Computed values

According to GGA-PBEsol, Na2BaSrB2O6 (space group Cm) has a cell volume per atom of 12.7 Å³/atom.